DFT results

## KBa2F6 (space group Immm)
DFT (r2SCAN) results
cell volume (Z = 2): 356.0 Å³
volume per atom: 19.78 Å³

## SrZrRhAl (space group F-43m)
DFT (PBEsol) results
unit cell volume: 305.5 Å³
number of formula units Z: 4
volume per atom: 19.09 Å³

## MgInPO5 (space group P2_1/c)
MACE-MPA-0 (machine-learned potential) results
conventional cell volume (Z = 4): 426.7 Å³
volume per atom: 13.33 Å³

## La2NF (space group R-3m)
DFT (r2SCAN) results
cell volume V (hexagonal axes, 12 atoms): 219.8 Å³
volume per atom: 18.32 Å³

## NbNi2Si (space group Fm-3m)
rSCAN results
volume of the unit cell: 201.5 Å³
number of formula units Z: 4

## Ba2SrTeO6 (space group Fm-3m)
hybrid DFT (HSE06) results
unit cell volume: 634.0 Å³
number of atoms in the cell: 40
volume per atom: 15.85 Å³

## copper vanadium selenide (space group P-43m)
PET-OMAD-S (machine-learned potential) results
unit cell volume: 167.4 Å³
number of atoms in the cell: 8

## Rb2AgCrI6 (space group P-3m1)
DFT (r2SCAN) results
volume of the unit cell: 404.8 Å³
number of formula units Z: 1

## gadolinium bromotungstate (space group P-1)
r²SCAN+U results
cell volume: 512.7 Å³
number of atoms in the cell: 28
volume per atom: 18.31 Å³

## Sr3Ta4O12 (space group Im-3)
DFT (r2SCAN) results
unit-cell volume: 509.6 Å³
number of formula units Z: 2

## HgCdSSe (space group Pmm2)
DFT (PBEsol) results
unit-cell volume (4 atoms): 107.4 Å³

## TiSiP (space group P4/nmm)
DFT (r2SCAN) results
cell volume (6 atoms): 88.50 Å³